DFT results

r²SCAN predicts that Pd3Cu3Zn2Al4 in P-3m1 has a volume of the conventional unit cell of 161.9 Å³ and a number of atoms in the cell of 12.

PET-OMAD-S (machine-learned potential) predicts that GaNbCGe in R3m has a unit cell volume (hexagonal axes, Z = 3) of 202.5 Å³.

PET-OMAD-S (machine-learned potential) gives Ca2LaRh in Cmcm a volume of the unit cell (16 atoms) of 486.1 Å³.

r²SCAN predicts that Y5PtAg4 in P4/mmm has a unit-cell volume of 232.6 Å³, a number of atoms in the cell of 10 and a volume per atom of 23.26 Å³.

rVV10 gives Hf3PtSe6Te2 in P2/m a unit-cell volume (12 atoms) of 319.6 Å³ and a volume per atom of 26.63 Å³.

LDA predicts that TaRhCo2 in P4/mmm has a cell volume V (4 atoms) of 48.82 Å³.

r²SCAN predicts that Ti3Mo2Ga3 in P63/mcm has a unit cell volume of 256.2 Å³ and a number of atoms in the cell of 16.

r²SCAN predicts that Cu2ZnSnSe2Te2 in Fmm2 has a unit cell volume of 827.4 Å³, a number of atoms in the cell of 32 and a volume per atom of 25.86 Å³.

LDA predicts that Cu2CdSiSSe3 in Cm has a cell volume V of 330.6 Å³, a number of atoms in the cell of 16 and a volume per atom of 20.66 Å³.

PBEsol predicts that CoFeAl in I4mm has a cell volume of 68.34 Å³ and a number of formula units Z of 2.

r2SCAN+rVV10 gives C10H10AuN2O2S8 in P21/c a unit cell volume of 827.6 Å³, a number of atoms in the cell of 66 and a volume per atom of 12.54 Å³.

PBE+U gives LiNiO2 in P2/c a conventional cell volume of 141.4 Å³ and a number of atoms in the cell of 16.

r2SCAN+rVV10 gives Li2HgB2 in P63/mmc a volume of the unit cell of 126.2 Å³ and a number of atoms in the cell of 10.

PBEsol predicts that MnAu2 in I4/mmm (remark: doubtful: it relaxed to a cell whose proportions differ from the given one's by over 8%) has a volume of the unit cell (Z = 2) of 96.01 Å³ and a volume per atom of 16.00 Å³.

rVV10 predicts that Mn3FePd4 in P4/mmm (remark: not the ground state) has a cell volume V of 120.2 Å³ and a number of formula units Z of 1.

r²SCAN predicts that In4Al3As4Sb3 in R3m has a unit cell volume (hexagonal axes, 42 atoms) of 1211 Å³.

BEEF-vdW predicts that FeSi-type MnSi has a cell volume V (8 atoms) of 92.32 Å³.

r²SCAN gives B3 AlP a volume of the unit cell (Z = 4) of 163.9 Å³.

r2SCAN+U gives TlNiAtO6 in P312 a unit-cell volume (Z = 1) of 114.8 Å³ and a volume per atom of 12.76 Å³.

r²SCAN gives Sc8Ru7Te2 in Pma2 a cell volume of 646.3 Å³ and a number of formula units Z of 2.

PBEsol predicts that Rb3TiCl6 in R-3 has a unit-cell volume (hexagonal axes) of 933.6 Å³ and a number of formula units Z of 3.

LDA predicts that Al3P2As in Imm2 has a unit cell volume of 249.8 Å³, a number of formula units Z of 2 and a volume per atom of 20.82 Å³.

PBEsol gives TlPbLaF6 in P3 a cell volume V (Z = 1) of 143.7 Å³.

PBEsol predicts that NaCl-type ScP has a volume of the conventional unit cell of 144.6 Å³, a number of atoms in the cell of 8 and a volume per atom of 18.08 Å³.